Simulation summary

When CdSnN2 (I4_1/amd) is calculated with r2SCAN, the average volume per atom is 13 Å3/atom.
When BaLaCoO4 (Cm) is calculated with r2SCAN+U, the average Bader charge of Ba is 1.53 e, the average Bader charge of La is 2.11 e, the average Bader charge of Co is 1.49 e and the average Bader charge of O is -1.28 e.
We ran r2SCAN+SOC on mobile holes (h⁺) in rhombohedral AgBiSe2 (remark: The undoped crystal's own electrons and holes change the coefficient by 10 μV/K or more up to 10¹⁸ per cm³ at 300 K, up to 10¹⁹ at 600 K and up to 10²⁰ at 900 K, and the second set's often at heavier doping and lower temperature too. Those values hang on the gap, and on giving electrons and holes the same relaxation time. r2SCAN usually makes a gap too narrow. HSE06 gives these bands a gap of 0.38 eV) and found that its peak thermoelectric power factor per relaxation time at room temperature is 49 ×10¹⁰ W/(m K² s), its peak thermoelectric power factor per relaxation time at 600 K is 130 ×10¹⁰ W/(m K² s) and its peak thermoelectric power factor per relaxation time at 900 K is 190 ×10¹⁰ W/(m K² s).
We ran r2SCAN with HSE06 band edges on O-site Cl in SrBi6O4(PO4)4 (P-1) (site 2i at 0.32 0.91 0.9, in the growth that favours it most) and found that its formation energy (EF = Eg/2) is 1.41 eV.
When CaScNi2Si4 (Amm2) is calculated with r2SCAN, the resistivity–mean free path product along the worst axis is 25.8 ×10⁻¹⁶ Ω m².
When AgTaO3 (C2/m) is calculated with PBEsol (remark: doubtful: two programs disagree under PBEsol), the k at 193 nm is 1.161.
When CdIn4P4Se (R3m) is calculated with r2SCAN+SOC (remark: The undoped crystal's own electrons and holes change the coefficient by 10 μV/K or more up to 10¹⁸ per cm³ at 900 K, and the second set's often at heavier doping and lower temperature too. Those values hang on the gap, and on giving electrons and holes the same relaxation time. r2SCAN usually makes a gap too narrow. HSE06 gives these bands a gap of 1.24 eV), the electrical conductivity per relaxation time σ/τ of the undoped material at 600 K is 0.00064 ×10¹⁸ per Ω m s and the electrical conductivity per relaxation time σ/τ of the undoped material at 900 K is 0.020 ×10¹⁸ per Ω m s.
We ran r2SCAN+rVV10 on Cu2TcCl6 (R-3) and found that its hole effective mass in the ab plane is 7.0 m0 and its effective hole mass along the crystallographic c axis is 28 m0.